{"compound": "Ru2HfSi", "space_group": "Fm-3m", "method": "DFT (r2SCAN)", "Ru RMS displacement per axis at 298 K [angstrom]": 0.053, "Hf RMS displacement per axis at 298 K [angstrom]": 0.052, "Si RMS displacement per axis at 298 K [angstrom]": 0.071}
{"compound": "CrCoLi2O4", "space_group": "P2/m, monoclinic", "method": "r²SCAN+U shifted to the HSE06 gap", "RI (λ = 589 nm, ⊥ ab plane)": 2.05, "b-axis refractive index at 589 nm": 2.25, "na(589 nm)": 2.26}
{"compound": "Sr2AgAl4Ge3", "space_group": "P-4m2", "method": "DFT (r2SCAN)", "ΔEf [eV/atom]": -0.3}
{"compound": "CeMn3Cr4O12", "space_group": "Im-3", "method": "r²SCAN+U", "bulk elastic modulus [GPa]": 219}
{"compound": "BiPoBr", "space_group": "P3m1, trigonal", "method": "r²SCAN+rVV10", "computed minimum vertical gap between the valence and conduction bands [eV]": 0.95, "computed band-gap energy (incl. SOC) [eV]": 0.00}
{"compound": "Ga2In2Ba", "space_group": "I4/mmm, tetragonal", "system": "at 6 gigapascals", "method": "HSEsol+SOC", "lowest zone-center optical phonon frequency (negative if imaginary) [cm^-1]": 28.28}
{"compound": "VNbO4", "space_group": "P21/c, monoclinic", "method": "r²SCAN+U and HSE06", "frequency of the strongest IR mode [cm^-1]": 172, "integrated IR intensity (strongest peak) [km/mol]": 1363, "total IR intensity [km/mol]": 11152, "highest polar longitudinal optical phonon frequency [cm^-1]": 833}
{"compound": "Hf3ZrN4", "space_group": "Pmm2", "system": "on the lattice of Hf3TiN4", "method": "hybrid DFT (HSE06)", "computed band gap [eV]": 0.0}
{"compound": "LuGe2", "space_group": "Cmcm, orthorhombic", "method": "DFT (r2SCAN)", "bulk elastic modulus [GPa]": 81}
{"compound": "La2Zn4AlSi3", "space_group": "P-4m2", "method": "DFT (r2SCAN)", "Drude plasma energy ħΩ_p [eV]": 4.05, "root mean square (RMS) electron velocity on the Fermi surface [×10⁵ m/s]": 6.64, "resistivity–mean free path product (ρλ) [×10⁻¹⁶ Ω m²]": 21.4, "ωp,min [eV]": 3.13, "largest principal plasma frequency [eV]": 4.43, "resistivity scaling figure of merit ρλ for the best axis [×10⁻¹⁶ Ω m²]": 18.8}
{"compound": "PtNb8S20", "space_group": "C2/m", "system": "(201) surface, ending in half a plane of S over 2 S and S", "method": "r²SCAN+rVV10", "surface energy per unit area [J/m2]": 0.2}
{"compound": "PuNa3Cl8", "space_group": "P2, monoclinic", "method": "r²SCAN+U", "energy above the convex hull [meV/atom]": 83, "density [g/cm³]": 2.76}